DFT results

MgScSe2I (I-4m2, tetragonal) was studied in MACE-MPA-0 (machine-learned potential), where its cell volume (10 atoms) equals 302.9 Å³.